YSc3Zn4 [P4/mmm] was studied in r2SCAN, where its ⟨ε_2^inter⟩ (800–2500 nm) equals 14.

Within r2SCAN, K2ZrGe2O7 [C2/c] is found to have an rms vibrational amplitude of potassium along a single axis at T = 298 K of 0.132 angstrom, an rms vibrational amplitude of zirconium along a single axis at T = 298 K of 0.069 angstrom, an rms vibrational amplitude of germanium along a single axis at T = 298 K of 0.072 angstrom and an rms vibrational amplitude of oxygen along a single axis at T = 298 K of 0.106 angstrom.

Within r²SCAN+rVV10, beta-tin monosulfide [Cmcm] is found to have a formation energy per atom of -0.50 eV atom⁻¹. In experiments on SnS (Pnma), the formation enthalpy is -100 kJ/mol (298 K).

Within r²SCAN+rVV10, the 99Ru Mössbauer spectrum of FeRu2(CO)6Cl6·8H2O [P-1] is found to have a Ru Mössbauer shift δ (w.r.t. Ru metal) of -0.09 mm/s, an electric quadrupole interaction parameter eQV_zz for ruthenium of -0.25 mm/s, a V_zz(Ru) of -3.25 ×10²¹ V/m² and an EFG asymmetry parameter η at the Ru site of 0.82.

Fe2Zn [I41/amd] was studied in r2SCAN, where its abs. cross section per particle volume (small sphere in water, 400–700 nm) equals 18 μm²/μm³ and its abs. cross section per particle volume (small sphere in water, 700–1350 nm) equals 4.5 μm²/μm³.

Within r²SCAN+U, BaWF5 [C2/c] is found to have an electron effective mass along the c axis of 0.45 m_0, an electron effective mass m_e* along the b direction of 0.65 m_0 and an electron effective mass perpendicular to the bc plane of 0.85 m_0.

Sc4Pd4AgAu3 [Imm2] was studied in r2SCAN, where its D(E) averaged from about 0.4 eV below to about 0.4 eV above E_F equals 0.499 states/eV per atom, its highest phonon frequency at q = 0 for the cell used in the calculation equals 240.1 cm⁻¹ and its mixing energy relative to ScPdAg and ScPdAu in the I4mm structure equals -4.789 meV/atom.

Ag2FeI4 [I-42m] was studied in r²SCAN+U+rVV10, where its m_e* (∥ ab) equals 16 m_0 and its electron effective mass along the c axis equals 8.4 m_0.